AM05 run on Ti2GaGe3 (No. 38) finished: volume = 15.5 Å³ per atom
HSE06 hybrid DFT run on MgB9N(01-12) (No. 166), top layer 4 B, then 2 B, from the bulk band edges finished: surface ionization energy = 6.64 eV
r2SCAN + spin-orbit coupling run on K2CuVSe4 (No. 70), valence-band holes (remark: The undoped crystal's own electrons and holes change the coefficient by 10 μV/K or more up to 10¹⁸ per cm³ at 900 K, and the second set's often at heavier doping and lower temperature too. Those values hang on the gap, and on giving electrons and holes the same relaxation time. r2SCAN usually makes a gap too narrow) finished: highest power factor over relaxation time (300 K) = 11 ×10¹⁰ W/(m K² s), highest power factor over relaxation time (600 K) = 26 ×10¹⁰ W/(m K² s), highest power factor over relaxation time (900 K) = 36 ×10¹⁰ W/(m K² s)
r2SCAN meta-GGA run on La2Rh2H5 (Imma) finished: unscreened plasma energy of free electrons = 4.93 eV, least unscreened plasma energy over polarisations = 4.84 eV, lowest plasmon = 12.30 eV, plasmonic quality −ε1/ε2 at 633 nm = 0.05, sunlight absorbed by an opaque piece = 47 %, daylight through a 10 nm film = 54 %
r2SCAN meta-GGA run on Li2CeHfSe4 (No. 10) finished: sizes of spin moments (with spin-orbit coupling, Ce) = 1.04 μB, sizes of spin moments (with spin-orbit coupling, Hf) = 0.17 μB, net spin moment (with spin-orbit coupling) = 1.49 μB per formula unit
r2SCAN meta-GGA run on SrMg2Sn (No. 129) finished: electrons per atom (filled shells, Sn 5s) = 1.7, band centre from the Fermi level (filled shells, Sn 5s) = -7.56 eV, electrons per atom (filled shells, Sn 5p) = 4.5, band centre from the Fermi level (filled shells, Sn 5p) = -2.17 eV
r2SCAN+rVV10 run on amorphous Si23As17Te60 (remark: a learned potential made the glass) finished: density = 4.67 g/cm³
r2SCAN+U run on RaY2CoO5 (No. 71) finished: electron density of states mass = 0.77 m_e, effective density of conduction states at 300 K = 1.7e+19 per cm³, distance to the next conduction band of its spin = 0.26 eV, hole mass = 5.2 m_e, hole density of states mass = 8.0 m_e, effective density of valence states at 300 K = 5.7e+20 per cm³
HSE06 hybrid DFT run on Y2O2(CN2) (P-3m1) finished: calculated band gap = 5.21 eV
r2SCAN+rVV10 run on C17H13N3O2S (No. 2) finished: energy above hull = 221 meV/atom, cohesive energy = 5.22 eV/atom, density = 1.53 g/cm³
r2SCAN meta-GGA run on CuPdTe2 (No. 12) finished: states at Fermi level with spin-orbit coupling = 0.45 per eV per atom
r2SCAN+U run on CoCrF5 (No. 71) finished: largest spin moment within a sphere = 2.59 μB